When Pd8Sn2S (Immm) is calculated with r²SCAN, the mean Pd Bader volume is 16.4 Å^3, the mean Sn Bader volume is 15.8 Å^3 and the mean S Bader volume is 13.6 Å^3.